First-principles data

According to r2SCAN, Sr2AgGa4Al3 (P-4m2) has a crystal density of 5.00 g/cm3.
At the r2SCAN level, Rh7Ge (Fm-3m) shows a crystal density of 11.96 g/cm3, an energy above the convex hull of competing phases of 36 meV/atom, a cohesive energy Ec of 5.38 eV per atom and an electronic DOS g(EF) of 0.87 per eV per atom.
According to r2SCAN+rVV10, ScTa2O6 (P2_1/c) (spin polarization neglected) has a crystal density of 7.89 g/cm3, a cohesive energy Ec of 7.49 eV per atom and an electronic DOS g(EF) of 0.436 per eV per atom.
According to a learned potential, melt-quenched amorphous Ge37Si10S53 has a density (d) of 3.082 g/cm3, an atom density of 39.767 atoms/nm³ and a MCN of 2.877.
According to r2SCAN+rVV10, Rh3Cu2Sb (P-3m1) has a crystal density of 11.15 g/cm3, an energy above the convex hull of competing phases of 3 meV/atom, a cohesive energy Ec of 4.97 eV per atom and an electronic DOS g(EF) of 0.65 per eV per atom.
According to r2SCAN, kappa-Al2O3 has a crystal density of 3.77 g/cm3, an energy above the convex hull of competing phases of 24 meV/atom and a cohesive energy Ec of 6.43 eV per atom. Experimentally, it has a density of 3.72 g/cm³ (κ). Experimentally, Al2O3 (corundum, R-3c) has a cohesive energy of 731 kcal/mol.
At the r2SCAN level, Pd8Au2Al (C2/m) shows a crystal density of 12.62 g/cm3, an energy above the convex hull of competing phases of 6 meV/atom, a cohesive energy Ec of 4.22 eV per atom and an electronic DOS g(EF) of 0.85 per eV per atom.
At the PBEsol level, Ti24Ge5N21 (P-3m1) shows a crystal density of 5.72 g/cm3, an energy above the convex hull of competing phases of 14 meV/atom and an electronic DOS g(EF) of 0.44 per eV per atom.
At the r2SCAN+rVV10 level, Si2Se3 (P6122) shows a crystal density of 3.56 g/cm3, an energy above the convex hull of competing phases of 23 meV/atom and a cohesive energy Ec of 3.98 eV per atom.
According to r2SCAN, TiNbCN (P4/mmm) has a crystal density of 6.63 g/cm3, an energy above the convex hull of competing phases of 67 meV/atom, a cohesive energy Ec of 7.10 eV per atom and an electronic DOS g(EF) of 0.38 per eV per atom.
At the r2SCAN level, Eu2Pt3Si5 (Ibam) shows a crystal density of 9.73 g/cm3.
According to r2SCAN+rVV10, PbHfCl6 (C2) has a crystal density of 4.15 g/cm3, an energy above the convex hull of competing phases of 13 meV/atom and a cohesive energy Ec of 4.08 eV per atom.